Computed values

Ga₂HfCl₆ (#225) was studied in r²SCAN+rVV10, where its volume of the unit cell (Z = 4) equals 926.3 Å³. Hf₂N₂S (#164) was studied in GGA-PBE, where its volume of the unit cell equals 71.63 Å³ and its number of formula units Z equals 1. Within PET-OMat-S (machine-learned potential), Al2GaP3 (P3m1) is found to have a volume of the unit cell (6 atoms) of 125.3 Å³. Within MACE-MPA-0+D3(BJ) (machine-learned potential), Rh₄As₄Se₃S (#8) is found to have a volume of the unit cell of 428.0 Å³, a number of formula units Z of 2 and a volume per atom of 17.83 Å³. Within r²SCAN, AgCu₂PSe₄ (#121) is found to have a volume of the unit cell (16 atoms) of 348.0 Å³. RbCo₂F₇ (#127) was studied in r²SCAN, where its volume of the unit cell equals 285.4 Å³ and its number of formula units Z equals 2. MgTi₂VO₆ (#146) was studied in GGA-PBE, where its volume of the unit cell (hexagonal axes, 30 atoms) equals 312.3 Å³ and its volume per atom equals 10.41 Å³. InAlF₆ (#148) was studied in r²SCAN, where its volume of the unit cell (hexagonal axes) equals 300.0 Å³ and its number of atoms in the cell equals 24. Ti18Al5Ge7N9 (Cm) was studied in r²SCAN, where its volume of the unit cell (78 atoms) equals 1035 Å³. Within HSE, SrPb₄Se₅ (#71) is found to have a volume of the unit cell of 594.5 Å³, a number of formula units Z of 2 and a volume per atom of 29.73 Å³. Within r²SCAN, TiGe (Pnma) is found to have a volume of the unit cell (8 atoms) of 127.7 Å³. Mn₂Cd₅Ga (#55) was studied in r²SCAN+rVV10, where its volume of the unit cell equals 296.2 Å³ and its number of formula units Z equals 2.